Simulation summary

CaLaIrGe2 (C2/m)
functional: DFT-r2SCAN
field gradient Vzz (Ca): -1.17 ×10²¹ V/m²
field gradient's asymmetry (Ca): 0.42
quadrupole coupling size (Ca): 1.15 MHz
highest NQR line (Ca): 0.243 MHz
field gradient Vzz (La): -9.11 ×10²¹ V/m²
field gradient's asymmetry (La): 0.45

CoIr₄Ga₃ (#139)
functional: DFT-r2SCAN
field gradient Vzz (Co): 0.33 ×10²¹ V/m²
field gradient's asymmetry (Co): 0.00
quadrupole coupling size (Co): 3.30 MHz
highest NQR line (Co): 0.708 MHz

MgNi5Al6 (Cmmm)
functional: DFT-r2SCAN
field gradient Vzz (Mg): 0.10 ×10²¹ V/m²
field gradient's asymmetry (Mg): 0.16
quadrupole coupling size (Mg): 0.466 MHz
highest NQR line (Mg): 0.139 MHz

Ba₂LaCu₂CoO₇ (#47)
functional: r2SCAN+U
field gradient Vzz (Ba): -7.91 ×10²¹ V/m²
field gradient's asymmetry (Ba): 0.48
quadrupole coupling size (Ba): 45.1 MHz
highest NQR line (Ba): 23.4 MHz
field gradient Vzz (La): -11.7 ×10²¹ V/m²
field gradient's asymmetry (La): 0.23

Mo₂MnGaN (#123)
functional: DFT-r2SCAN
field gradient Vzz (N): 0.97 ×10²¹ V/m²
field gradient's asymmetry (N): 0.00
quadrupole coupling size (N): 0.480 MHz
highest NQR line (N): 0.360 MHz

UCo2 (Fd-3m)
functional: DFT-r2SCAN
field gradient Vzz (U): 0.00 ×10²¹ V/m²
field gradient Vzz (Co): -2.08 ×10²¹ V/m²
field gradient's asymmetry (Co): 0.00
quadrupole coupling size (Co): 21.1 MHz
highest NQR line (Co): 4.53 MHz

Ca₂Rh₃Ir₃B₄ (#10)
functional: DFT-r2SCAN
field gradient Vzz (Ca): 5.12 ×10²¹ V/m²
field gradient's asymmetry (Ca): 0.16
quadrupole coupling size (Ca): 5.06 MHz
highest NQR line (Ca): 1.08 MHz

HfTi₄Ta (#12)
functional: DFT-r2SCAN
field gradient Vzz (Hf): -10.7 ×10²¹ V/m²
field gradient's asymmetry (Hf): 0.92
quadrupole coupling size (Hf): 872 MHz
highest NQR line (Hf): 170 MHz
field gradient Vzz (Ta): 13.6 ×10²¹ V/m²
field gradient's asymmetry (Ta): 0.20

TlMnTeO₆ (#149)
functional: DFT-r2SCAN
field gradient Vzz (Te): 4.29 ×10²¹ V/m²
field gradient's asymmetry (Te): 0.01
field gradient Vzz (O): -10.1 ×10²¹ V/m²
field gradient's asymmetry (O): 0.67
quadrupole coupling size (O): 6.28 MHz
highest NQR line (O): 1.75 MHz

CsLiThBr6 (P-31c)
functional: r2SCAN+rVV10
field gradient Vzz (Cs): -4.61 ×10²¹ V/m²
field gradient's asymmetry (Cs): 0.00
quadrupole coupling size (Cs): 0.382 MHz
highest NQR line (Cs): 0.082 MHz
field gradient Vzz (Li): -0.012 ×10²¹ V/m²
field gradient's asymmetry (Li): 0.00

CaYGa₂ (#38)
functional: DFT-r2SCAN
field gradient Vzz (Ca): -0.95 ×10²¹ V/m²
field gradient's asymmetry (Ca): 0.84
quadrupole coupling size (Ca): 0.942 MHz
highest NQR line (Ca): 0.187 MHz
field gradient Vzz (Y): -2.20 ×10²¹ V/m²
field gradient's asymmetry (Y): 0.15

MgTe (R-3m)
functional: r2SCAN+rVV10
field gradient Vzz (Mg): 0.44 ×10²¹ V/m²
field gradient's asymmetry (Mg): 0.00
quadrupole coupling size (Mg): 2.13 MHz
highest NQR line (Mg): 0.640 MHz
field gradient Vzz (Te): -2.15 ×10²¹ V/m²
field gradient's asymmetry (Te): 0.00

LiInP2O7 (P21)
functional: DFT-r2SCAN
field gradient Vzz (Li): 0.142 ×10²¹ V/m²
field gradient's asymmetry (Li): 0.75
quadrupole coupling size (Li): 0.137 MHz
highest NQR line (Li): 0.075 MHz
field gradient Vzz (In): 2.97 ×10²¹ V/m²
field gradient's asymmetry (In): 0.71

Sc₄AuSbO (#63)
functional: DFT-r2SCAN
field gradient Vzz (Sb): -4.98 ×10²¹ V/m²
field gradient's asymmetry (Sb): 0.20
quadrupole coupling size (Sb): 65.4 MHz
highest NQR line (Sb): 19.5 MHz
field gradient Vzz (O): 2.61 ×10²¹ V/m²
field gradient's asymmetry (O): 0.03

ordered K₀.₅Na₀.₅InBr₄ (#119)
functional: r2SCAN+rVV10
field gradient Vzz (K): 0.014 ×10²¹ V/m²
field gradient's asymmetry (K): 0.00
quadrupole coupling size (K): 0.020 MHz
highest NQR line (K): 0.010 MHz
field gradient Vzz (Na): -0.169 ×10²¹ V/m²
field gradient's asymmetry (Na): 0.00

RbBaUO₄ (#107)
functional: r2SCAN+U
field gradient Vzz (Rb): -2.68 ×10²¹ V/m²
field gradient's asymmetry (Rb): 0.00
quadrupole coupling size (Rb): 8.66 MHz
highest NQR line (Rb): 4.33 MHz
field gradient Vzz (Ba): -9.46 ×10²¹ V/m²
field gradient's asymmetry (Ba): 0.00